Computed values

formula & symmetry & theory & remark & magnetic moment [μB per formula unit] \\
\hline
Co$_2$Pd$_2$Cu$_3$ & Imm2, No. 44 & DFT (LDA) & another spin order may be lower & 3.87 \\
LaGeTe & I4/mmm, No. 139 & r2SCAN+rVV10 & - & 0.00 \\
Co6MnO8 & R-3m & PBE+U & another spin order may be lower & 3.0 \\
Th$_6$InAlC$_2$ & Fm-3m, No. 225 & DFT-r2SCAN & - & 0.00 \\
SrIBr2 & C2/m & r2SCAN+rVV10 & - & 0.00 \\
MnNi$_3$Ga & I4mm, No. 107 & DFT-r2SCAN & - & 4.79 \\
thorium dioxide & P4$_2$/mnm, No. 136 & r2SCAN+rVV10 & - & 0.00 \\
RbBa(CO$_3$)$_2$ & C2/c, No. 15 & DFT-r2SCAN & - & 1.0 \\
Ag6Ni6MnO14 & R-3 & PBE+U & another spin order may be lower & 8.99 \\
PaAl4 & I4/mmm & BEEF-vdW & the magnetic order is undecided & 0.91 \\
NaBiNiWO6 & P21 & r2SCANh & - & 0.00 \\
K₂HgSnTe₄ & No. 82 & DFT-r2SCAN & - & 0.00 \\
CuFeCl$_3$Br & P1, No. 1 & DFT-r2SCAN & - & 0.00 \\
(SF3)(BF4) & P213 & r2SCAN+rVV10 & - & 0.00 \\
SrMgGe & Pnma & DFT-PBE & - & 0.00 \\
Ca$_7$In$_3$N$_2$ & Cmmm, No. 65 & DFT-r2SCAN & - & 0.00 \\
CuO & C2/c & r2SCAN+U+rVV10 & - & 0.00 \\
TaNbSi & P4/mbm, No. 127 & DFT-PBE & - & 0.00 \\
VMnCo$_4$Si$_2$ & R-3m, No. 166 & DFT-r2SCAN & - & 8.0 \\
wurtzite lithium chloride & - & HSE06+D3 & - & 0.00 \\
RbBa$_{23}$Co$_7$O$_{36}$(NO$_4$) & Pm, No. 6 & r2SCAN+U & the magnetic order is undecided & 5.00 \\
KFeO$_3$ & R-3, No. 148 & DFT-HSE06 & - & 0.00 \\
Cs$_3$AuSe & Pnma, No. 62 & DFT-PBE & - & 0.00 \\
Ge$_2$As$_2$Se$_5$ & P-3m1, No. 164 & r2SCAN+rVV10 & - & 0.00 \\
BiSc2AlTe5 & Pm & r2SCAN+rVV10 & - & 0.00 \\
Mn3Zn9Si & P63/mmc & DFT-PBE & another spin order may be lower & 7.18 \\
HfNF & R-3m & DFT-r2SCAN & - & 0.00 \\
Fe$_6$GaGe & Fm-3m, No. 225 & vdW-DF-cx & - & 13.31 \\
AlNbO4 & P2/c & DFT-r2SCAN & - & 0.00 \\
CuMnTe$_4$ & P2/m, No. 10 & r2SCAN+rVV10 & - & 3.79 \\
LiPtBr$_4$ & P2$_1$/c, No. 14 & r2SCAN+rVV10 & - & 0.00 \\
Pb$_2$Se$_3$ & R-3m, No. 166 & r2SCAN+rVV10 & - & 0.00 \\